{"formula": "MoSiN4", "sg": "P-6m2, no. 187", "xc": "HSE06", "complexity factor of the holes in HSE06": 1.0, "hole mass in HSE06, in the lightest direction [mₑ]": 0.49, "hole mass in HSE06, in the heaviest direction [mₑ]": 0.60, "least vertical distance from the holes' band to the next, near its edge, in HSE06 [eV]": 1.51, "assured complexity factor of the holes in HSE06": 0.9, "assured density-of-states mass of the holes in HSE06 [mₑ]": 0.50}